Computed values

compound	symmetry	system	functional	remark	result	lab value
MgTi2O2(AsO4)2	P21/c	-	r2SCAN+rVV10	-	magnetic moment 0.0 μB per atom	-
magnesium diselenite	Pbcn	native magnesium interstitial (Mg$_{i}$), at the allowed chemical potentials that minimize its formation energy	r2SCAN with HSE06 band edges	further charges may be stable	formation energy with Fermi level in mid gap 3.62 eV	-
Pb$_3$SnSe$_2$S$_2$	C2/m	-	BEEF-vdW	doubtful	electron effective mass 0.15 electron masses	-
Sr2CuGa	R3m	-	r2SCAN, with independent particles	-	film's extinction coefficient k at 365 nm 1.42; film's refractive index n at 365 nm 1.07	-
InMnGaF$_6$	P312	under biaxial strain of +1.5% in the (0001) plane	PBEsol	-	largest spin moment on one atom 4.368 μB; energy relative to the unstrained cell 2.085 meV/atom; mean in-plane stress, positive in tension 1.371 GPa	-
TaNiP	Pnma	-	r2SCAN	-	elastic constant (C11) 384 GPa; elastic constant (C12) 193 GPa; elastic constant (C13) 168 GPa; elastic constant (C22) 377 GPa; elastic constant (C23) 202 GPa; elastic constant (C33) 348 GPa	-
Yb/InAlP$_2$(001) stack	-	-	r2SCAN	-	interface energy -2.68 J/m²	-
NiRe$_2$O$_8$·4H$_2$O	P$\bar{1}$	-	r2SCAN+U+rVV10	-	electrons per atom (filled shells, H 1s) 0.3; band centre from the valence band top (filled shells, H 1s) -6.94 eV	-
Sn$_3$PtS$_5$Te$_3$	Cm	neutral oxygen interstitial defect (O$_{i}$), 24-atom supercell	r2SCAN+D3(BJ)	-	density of states within about 0.4 eV of the Fermi level 0.176 states/eV per atom	-
Ti$_2$Rh$_5$Ir	Amm2	-	r2SCAN	-	interband ε2 (0.5 eV) 57; interband ε2 (0.75 eV) 46; interband ε2 (1 eV) 39; interband ε2 (1.25 eV) 32; interband ε2 (1.5 eV) 36; interband ε2 (2 eV) 40	-
Ti$_{2}$GaBiS$_{6}$	#11	-	r2SCAN	-	bulk over shear modulus 1.68; longitudinal sound speed 4.21 km/s; transverse sound speed 2.43 km/s; mean sound speed 2.69 km/s; Debye temperature 288 K; minimum lattice thermal conductivity 0.65 W/(m K)	-
PdIn$_6$Sb$_2$	P$\bar{6}$2m	-	r2SCAN+rVV10	-	quadrupole coupling size (Sb) 115 MHz; highest NQR line (Sb) 34.4 MHz	-
Sr$_2$Au$_3$	R$\bar{3}$m	-	r2SCAN+rVV10	-	mean surface energy of the equilibrium shape 0.57 J/m²; share of the equilibrium shape on its main form of face 43 %; flatness of the equilibrium shape 2.35; elongation of the equilibrium shape 1; sphericity of the equilibrium shape 0.84; formation energy of a 5 nm particle -0.532 eV per atom	-
CaHf(BO$_3$)$_2$	R$\bar{3}$	hole transport	r2SCAN + SOC	-	Seebeck coefficient at 900 K (doping 1e+18 per cm³) 828 μV/K; Seebeck coefficient at 900 K (doping 1e+19 per cm³) 629 μV/K; Seebeck coefficient at 900 K (doping 1e+20 per cm³) 431 μV/K; Seebeck coefficient at 900 K (doping 1e+21 per cm³) 235 μV/K	-
CuNi9O10	P-1	-	r2SCAN+U	-	rms displacement at 298 K (O, a) 0.070 Å; rms displacement at 298 K (O, b) 0.071 Å; rms displacement at 298 K (O, c) 0.074 Å	-
wadsleyite (dimagnesium silicate)	Imma	substitutional nitrogen impurity at the oxygen site (N$_{O}$), 8h position, fractional coordinates 0, 0.01, 0.26	r2SCAN with HSE06 band edges	-	unpaired electrons (charge +1) 2; unpaired electrons (charge 0) 1; unpaired electrons (charge -1) 0.00	-
silver(I) sulfide	P4/nmm	-	r2SCAN	-	r2SCAN gap without the coupling 0.42 eV	Ag2S (α): band gap = 0.9 eV (bulk, approximate)
ordered In$_{0.5}$Al$_{0.5}$As	R3m	substitutional magnesium impurity at the indium site (Mg$_{In}$)	DD-RSH-CAM	-	transition level above valence band (0/-1) 0.04 eV; transition level below conduction band (0/-1) 1.49 eV	-
Ho5Sb3	P63/mcm	-	r2SCAN	4f moments left out; the magnetic order is undecided	largest atomic moment 0.17 μB; magnetisation 0.05 T; size of the spin polarisation at Fermi level 12 %	-
ordered KIn$_{0.5}$Ga$_{0.5}$Sn$_2$(30$\bar{1}$) surface	P2$_1$	-	r2SCAN+rVV10	-	surface energy 0.6 J/m²	-
Zr$_8$N$_5$	R$\bar{3}$m	-	r2SCAN	-	volume 15 Å³ per atom	-
ScZr$_3$C$_2$S$_2$	P3m1	-	r2SCAN	metallic, and in good metals electrons carry most of the heat	bulk over shear modulus 1.38; longitudinal sound speed 7.64 km/s; transverse sound speed 4.64 km/s; mean sound speed 5.13 km/s; Debye temperature 613 K; minimum lattice thermal conductivity 1.5 W/(m K)	-
NaYbSe$_2$	R$\bar{3}$m	-	r2SCAN	-	resistivity times mean free path along worst axis 442 ×10⁻¹⁶ Ω m²	-
Pt2CuAl	P4/mmm	-	PBEsol	-	volume 14 Å³ per atom	-